{"compound": "monoclinic Nb6RuIr5 intermetallic", "space_group": "No. 12", "system": "Mössbauer signal from 193Ir nuclei", "method": "r²SCAN", "mean isomer shift δ with respect to metallic iridium [mm/s]": 1.18}
{"compound": "Zr2NiIr2CuAl2", "space_group": "P-4m2", "system": "193Ir Mössbauer spectrum", "method": "r²SCAN", "mean isomer shift δ with respect to metallic iridium [mm/s]": 1.32}
{"compound": "orthorhombic CoIr3 intermetallic", "space_group": "No. 44", "system": "Mössbauer signal from 193Ir nuclei", "method": "r²SCAN", "mean isomer shift δ with respect to metallic iridium [mm/s]": 0.33}